Cu<sub>2</sub>ZnPbS<sub>2</sub>Se<sub>2</sub> (space group Fmm2) | PET-OMat-S (machine-learned potential) | frequency of the lowest Γ-point optical mode (negative values denote imaginary frequencies) 59.38 cm^-1
InAu<sub>2</sub>Bi (space group Pm), at 2 GPa | MACE-MPA-0 (machine-learned potential) (remark: doubtful: it relaxed to a cell whose proportions differ from the given one's by over 8%) | frequency of the lowest Γ-point optical mode (negative values denote imaginary frequencies) 30.24 cm^-1
Zr4GeSi (space group I422), -4.5% biaxial strain in the (100) plane, other dimensions held | HISS | frequency of the lowest Γ-point optical mode (negative values denote imaginary frequencies) 155.3 cm^-1
CrAl<sub>4</sub> (space group Im-3m) | DFT (LDA) | frequency of the lowest Γ-point optical mode (negative values denote imaginary frequencies) -90.74 cm^-1